Computed values

La2Pd4Sn3Ge (P-4m2) | r2SCAN | mean Bader basin volume (La) 23.2 Å³ | mean Bader basin volume (Pd) 22.1 Å³ | mean Bader basin volume (Sn) 22.0 Å³ | mean Bader basin volume (Ge) 19.7 Å³
calcium tin germanide Ca6Sn2Ge (#189) | r²SCAN shifted to the HSE06 gap | calculated onset above band gap 0.15 eV | onset of direct absorption at 10 per μm 1.46 eV | direct absorption at 589 nm 74 per μm | efficiency of an ideal solar cell 0.5 μm thick by direct absorption 1.2 %
Fe2ThGeC (#99) | PBEsol+DMFT at 600 K with a fixed double counting, paramagnetic | paramagnet's gap by DMFT 0.0 eV | mass enhancement by DMFT 1.70 | electronic heat capacity coefficient γ by DMFT, per formula unit 13.6 mJ/(mol K²) | largest instantaneous local moment along one axis by DMFT 1.98 μB | paramagnet's largest lasting local moment along one axis by DMFT 0.70 μB
magnesium aluminum sulfide Mg2Al2S5 (#164), p-type carriers | r²SCAN + spin-orbit coupling | Seebeck coefficient at 600 K (doping 1e+18 per cm³) 700 μV/K | Seebeck coefficient at 600 K (doping 1e+19 per cm³) 501 μV/K | Seebeck coefficient at 600 K (doping 1e+20 per cm³) 304 μV/K | Seebeck coefficient at 600 K (doping 1e+21 per cm³) 108 μV/K
LiMnHfS4 (Imma) | r2SCAN | hole mass (along c) 1.0 m_e | hole mass (along a) 1.5 m_e | hole mass (along b) 3.4 m_e
Ag6HgF12 (R-3) | r2SCAN | net magnetic moment 0.21 μB per atom
calcium magnesium zirconium nitride CaMg2Zr3N6 (#164), (01-13) slab | r2SCAN | surface energy 1.40 J/m²
YAgW2O8 (C2/m) | r²SCAN shifted to the HSE06 gap | refractive index at 589 nm (along b) 2.17 | refractive index at 589 nm (at 17° from c) 2.19 | refractive index at 589 nm (at 21° from a) 2.22
neodymium aluminum selenide Nd5AlSe4 (#87) | r²SCAN+rVV10 | density 6.49 g/cm³ | energy above competing phases 1 meV/atom | states at Fermi level 0.34 per eV per atom
Sr2Pt9Al16 intermetallic (#71) | r2SCAN | mean Bader charge (Sr) 1.37 e | mean Bader charge (Pt) -3.64 e | mean Bader charge (Al) 1.87 e
sodium chromium oxide Na2CrO4 (#63) | r2SCAN | elastic constant (C44) 21.4 GPa | elastic constant (C55) 25.6 GPa | elastic constant (C66) 10.6 GPa
zinc aluminum antimonide ZnAlSb2 (#122) | r²SCAN+rVV10 | reflectance (450 nm) 28 % | reflectance (550 nm) 14 % | reflectance (633 nm) 11 % | reflectance (650 nm) 14 %
rubidium yttrium ruthenium hydride RbYRuH6 (#216) | N12 | static dielectric constant 53.7
ThCoSn intermetallic (#189) | r2SCAN | shear modulus 52.1 GPa | Young's modulus 136 GPa | Poisson ratio 0.31 | density 10.8 g/cm³ | hydrostatic bulk modulus 116 GPa | universal anisotropy index 0.24
gadolinium bismuth oxide Gd3BiO7 (#2), at 300 kelvin | r2SCAN | lattice thermal conductivity 3.2 W/(m K) | isotopically pure lattice thermal conductivity 3.2 W/(m K) | lattice thermal conductivity in 100 nm grains 2.2 W/(m K) | lattice thermal diffusivity 1.4 mm²/s | isochoric heat capacity 2.37 MJ/(m³ K) | heat capacity weighted anharmonic linewidth percent of frequency 3.2
Ca2Pt3O8(0001)/RbNdO2(0001) interface | r²SCAN+rVV10 with HSE06 band edges (remark: 4f levels left out) | valence offset (film less substrate) -1.43 eV | conduction offset (film less substrate) -3.26 eV
HfNiGa intermetallic (#189), gallium diffusing interstitially, path: the easiest that leads in all three directions | r²SCAN on a learned potential's paths | migration barrier in all three directions 0.63 eV
calcium copper silicide Ca2Cu3Si (#194) | r2SCAN | reflectance (450 nm) 55 % | reflectance (550 nm) 49 % | reflectance (633 nm) 50 % | reflectance (650 nm) 53 %
MgHg3S4 (P-43m) | PET-OMAD-S (machine-learned potential) | volume 24.5 Å³ per atom
TbIrSi3 (I4mm), (001) surface, ending in Tb over Si and, on the other side, ending in Ir over 2 Si | r2SCAN | mean surface energy 1.75 J/m² | mean tensile surface stress averaged over directions 1.4 N/m
palladium sulfide Pd5S (#87) | RPBE (remark: on (001)) | potential of zero charge in RPBE -0.01 V | double layer's capacitance in RPBE 14.0 μF/cm²
MgZr3Co8 (R3m) | r2SCAN | resistivity times mean free path along worst axis 17.8 ×10⁻¹⁶ Ω m² | spin polarisation of current 49 %
strontium yttrium gallium sulfide SrYGaS4 (#11) | r2SCAN | electron mass (at 10° from [10−1]) 0.47 m_e | electron mass (along b) 0.59 m_e | electron mass (at 3° from [101]) 0.68 m_e
CaAuGa4 intermetallic (#63) | r2SCAN | mean Bader charge (Ca) 1.37 e | mean Bader charge (Au) -1.28 e | mean Bader charge (Ga) -0.02 e
lead zirconium oxide PbZrO3 (#38), n-type carriers | r²SCAN + spin-orbit coupling | Seebeck coefficient at 300 K (doping 1e+18 per cm³) -443 μV/K | Seebeck coefficient at 300 K (doping 1e+19 per cm³) -248 μV/K | Seebeck coefficient at 300 K (doping 1e+20 per cm³) -88 μV/K | Seebeck coefficient at 300 K (doping 1e+21 per cm³) -22 μV/K
AuZnSn2 intermetallic (#160) | r2SCAN | wavelength (dip in reflectance) 690 nm | reflectance (dip in reflectance) 71 %
manganese tin carbide Mn3SnC (#221) | PBEsol+DMFT at 600 K with a fixed double counting | magnetic ions' share of the states at the poorer edge of the gap by DMFT, taken as 0 if there is no gap or a wide band sets it 0.00 % | mean lasting moment of the Mn atoms by DMFT 2.70 μB
BiLuSrBaO6 (#4) | derived from HSE06, and from the study of self-trapping (r²SCAN, with the carrier's self-interaction removed), with any spin-orbit correction | calculated band gap, with any spin-orbit shift, less the depth of the self-trapped hole's level 2.14 eV
cesium thallium chloride Cs3Tl2Cl9 (#167) | r²SCAN+rVV10 | hole mass (in the ab plane) 1.8 m_e | hole mass (along c) 4.1 m_e
thallium dysprosium bismuth selenide Tl2DyBiSe4 (#10) | r²SCAN+rVV10 | field gradient Vzz (Bi) 5.83 ×10²¹ V/m² | field gradient's asymmetry (Bi) 0.45 | quadrupole coupling size (Bi) 59.5 MHz | highest NQR line (Bi) 9.75 MHz
ThOTe (#129) | PBE | lattice constant a 4.136 Å | lattice constant c 7.723 Å [experimental value: a = 4.118, c = 7.549 Å (PbFCl type)]
CoTi2Te4 (C2/m) | r2SCAN | field gradient Vzz (Co) -1.73 ×10²¹ V/m² | field gradient's asymmetry (Co) 0.45 | quadrupole coupling size (Co) 17.6 MHz | highest NQR line (Co) 3.68 MHz | field gradient Vzz (Ti) -1.80 ×10²¹ V/m² | field gradient's asymmetry (Ti) 0.02